{"compound": "WMoAl2", "space_group": "Pmmm", "method": "DFT-LDA", "unit cell volume [Å³]": 58.96, "number of atoms in the cell": 4}
{"compound": "Hg2SiTe4", "space_group": "I-42m", "method": "PET-MAD-S 1.6 (machine-learned potential)", "conventional cell volume [Å³]": 487.0, "number of formula units Z": 2}
{"compound": "tetragonal As3Ca4Cu4Sb", "space_group": "I4mm", "method": "OFR2", "unit cell volume (24 atoms) [Å³]": 475.1}
{"compound": "trigonal HfNTi", "space_group": "P3m1", "method": "r2SCAN meta-GGA", "cell volume [Å³]": 41.94, "number of formula units Z": 1}
{"compound": "NaCl-type CaS", "method": "r2SCAN meta-GGA", "volume of the conventional unit cell (8 atoms) [Å³]": 185.4}
{"compound": "monoclinic MnPdTe4", "space_group": "P2/m", "method": "r2SCAN+rVV10", "unit cell volume (6 atoms) [Å³]": 152.9}
{"compound": "tetragonal Al6NbRh4Ta", "space_group": "I4/mmm", "method": "rev-vdW-DF2", "unit cell volume [Å³]": 348.9, "number of atoms in the cell": 24}
{"compound": "orthorhombic Ho3Li4Sn4", "space_group": "Immm", "method": "r2SCAN meta-GGA", "conventional cell volume (22 atoms) [Å³]": 482.7}
{"compound": "orthorhombic Fe3PbSn2", "space_group": "Amm2", "method": "DFT (PBEsol)", "unit cell volume (Z = 2) [Å³]": 214.3}
{"compound": "Ba2BiInSe5", "space_group": "Cmc21", "method": "DFT (PBE)", "volume of the unit cell (Z = 4) [Å³]": 1134, "volume per atom [Å³]": 31.49}
{"compound": "tetragonal AgAl", "space_group": "P4/nmm", "method": "DFT (PBEsol)", "unit cell volume [Å³]": 130.7, "number of atoms in the cell": 8, "volume per atom [Å³]": 16.33}
{"compound": "tetragonal Pt2Pu2Sn", "space_group": "P4/mbm", "method": "DFT (PBEsol)", "conventional cell volume [Å³]": 214.9, "number of formula units Z": 2}
{"compound": "PbGa2Te4", "space_group": "I422", "method": "r2SCAN meta-GGA", "volume of the unit cell (14 atoms) [Å³]": 455.3}
{"compound": "rhombohedral I6In2Sn", "space_group": "R3", "method": "HSE06+D3", "unit cell volume (hexagonal axes) [Å³]": 1244, "number of atoms in the cell": 27, "volume per atom [Å³]": 46.09}
{"compound": "rhombohedral Be2Cd2HgTe5", "space_group": "R3m", "method": "TM", "cell volume (hexagonal axes, Z = 3) [Å³]": 875.1, "volume per atom [Å³]": 29.17}
{"compound": "monoclinic NiSn3Y3", "space_group": "C2/m", "method": "r2SCAN meta-GGA", "unit cell volume [Å³]": 685.4, "number of atoms in the cell": 28}
{"compound": "rhombohedral O3Te", "space_group": "R-3", "method": "r2SCAN+rVV10", "unit-cell volume (hexagonal axes, 24 atoms) [Å³]": 329.5}
{"compound": "MnP-type PtGe", "space_group": "Pnma", "method": "DFT-LDA", "unit cell volume [Å³]": 127.5, "number of formula units Z": 4, "volume per atom [Å³]": 15.93}
{"compound": "Ta9WGa6C2", "space_group": "P312", "method": "r2SCAN meta-GGA", "conventional cell volume (Z = 1) [Å³]": 269.1, "volume per atom [Å³]": 14.95}
{"compound": "Mg14NiAlO16", "space_group": "P4/mmm", "method": "r2SCAN+U", "unit cell volume (Z = 1) [Å³]": 297.0}
{"compound": "tetragonal PbSb2Sr", "space_group": "P4/mmm", "method": "DFT (PBEsol)", "conventional cell volume (4 atoms) [Å³]": 115.8}
{"compound": "Ti4SnO10", "space_group": "P-1", "method": "r2SCAN+rVV10", "cell volume V (30 atoms) [Å³]": 320.7}
{"compound": "monoclinic As4MnRh3", "space_group": "Pm", "method": "r2SCAN meta-GGA", "volume of the conventional unit cell [Å³]": 126.4, "number of atoms in the cell": 8}
{"compound": "tetragonal O4SiSn", "space_group": "I41md", "method": "DFT (PBEsol)", "cell volume V [Å³]": 240.9, "number of formula units Z": 4}